First-principles data

We ran DFT-r2SCAN on CoNiPt(130) surface (space group Cmcm) and found that its surface energy per unit area is 2.15 J/m².